DFT results

Task: estimate the r²SCAN+rVV10 result for SrHgBr4 (I41/a).
Answer: distance to the convex hull 22 meV/atom, crystal binding energy relative to isolated atoms 2.90 eV per atom, ρ_calc 5.28 g/cm3 and formation enthalpy with spin-orbit coupling -1.457 eV per atom